First-principles data

crystal & method & remark & Allen–Feldman (AF) thermal conductivity at T = 300 K [W/m-K] & thermal diffusivity at 300 K [mm²/s] \\
\hline
Si$_{0.93}$Sr$_{0.07}$O$_{1.93}$ glass & r2SCAN+rVV10 & a learned potential made the glass; the cells have voids; this method failed its lab check; its conductivities tend to be low & 0.859 & 0.521 \\
silicon magnesium oxynitride glass (Mg/(Si+Mg) = 0.37, N/(N+O) = 0.3) & r2SCAN+rVV10 & a learned potential made the glass; this method failed its lab check; its conductivities tend to be low & 1.11 & 0.511 \\
S$_{0.37}$Sb$_{0.29}$Ge$_{0.28}$Si$_{0.06}$ glass & r2SCAN+rVV10 & a learned potential made the glass; this method failed its lab check; its conductivities tend to be low & 0.170 & 0.121 \\
amorphous Si35Se65 & r2SCAN+rVV10 & a learned potential made the glass; this method failed its lab check; its conductivities tend to be low & 0.173 & 0.147 \\
As$_{0.41}$S$_{0.37}$Ge$_{0.22}$ glass & r2SCAN+rVV10 & a learned potential made the glass; this method failed its lab check; its conductivities tend to be low & 0.185 & 0.125 \\
carbon-hydrogen glass (53 at.% C and 47 at.% H, mass density 1.506 g cm⁻³) & r2SCAN+rVV10 & a learned potential made the glass; this method failed its lab check; its conductivities tend to be low & 0.657 & 0.389 \\
silicon calcium oxynitride glass (Ca/(Si+Ca) = 0.2, N/(N+O) = 0.44) & r2SCAN+rVV10 & a learned potential made the glass; this method failed its lab check; its conductivities tend to be low & 0.995 & 0.501 \\
hafnium zirconium yttrium silicon oxynitride glass (Zr/(Hf+Zr+Y+Si) = 0.2, Y/(Hf+Zr+Y+Si) = 0.15, Si/(Hf+Zr+Y+Si) = 0.11, N/(N+O) = 0.35) & r2SCAN+rVV10 & a learned potential made the glass; this method failed its lab check; its conductivities tend to be low & 0.800 & 0.337 \\